First-principles data

crystal; symmetry; functional; result
Ti2WGe2; P4/mbm; a learned potential, quasi-harmonic to first order, at constant pressure, on a structure that the potential relaxed and DFT didn't; heat capacity at constant pressure at 300 K by a learned potential 115.5 J/(mol K)
CsMgBr3; P63/mmc; r2SCAN, harmonic; "upper-to-lower edge frequency ratio of the lowest phonon band gap (r2SCAN, 1 if no gap) 1.15; zero-point energy EZP from r2SCAN phonons 20.3 meV atom⁻¹; r2SCAN vibrational entropy at 298 K 235.5 J/(mol K)"